formula & symmetry & theory & remark & calculated absorption onset relative to the band gap [eV] & threshold energy for direct absorption of 10 per micrometer [eV] & direct optical absorption coefficient α at λ = 589 nm [per μm] & ideal solar cell efficiency η (thickness L = 0.5 μm, direct absorption) [%] \\
\hline
Ho₂Na₃ScSe₆ & C2/m, no. 12 & r2SCAN+rVV10 shifted to the HSE06 gap & 4f levels left out & 0.83 & 3.41 & 0.00 & 1.7 \\
Ca2Bi2O2Se3 & C2/m & r2SCAN shifted to the HSE06 gap & - & 0.40 & 2.33 & 3.8 & 20.0 \\
TaOI2Br & C2/m & r2SCAN+rVV10 shifted to the HSE06 gap & - & 0.28 & 2.72 & 0.14 & 15.9 \\
O₄PaPu & I4₁/amd, no. 141 & r2SCAN shifted to the HSE06 gap & - & 0.09 & 1.68 & 27 & 28.0 \\
BiH₂NpO₆ & P1̄, no. 2 & r2SCAN shifted to the HSE06 gap+SOC & - & 0.09 & 3.14 & 0.00 & 14.3 \\
ClMnSbSe₂ & C2/m, no. 12 & r2SCAN+rVV10 shifted to the HSE06 gap & - & 0.24 & 2.47 & 0.00 & 15.4 \\
Ba3CaRuO6 & R-3c & r2SCAN shifted to the HSE06 gap & - & 0.14 & 4.10 & 0.95 & 9.0 \\
C₁₂H₆N₂O₂S₂ & P2₁/c, no. 14 & r2SCAN+rVV10 shifted to the HSE06 gap & - & 0.00 & 1.61 & 16 & 29.5 \\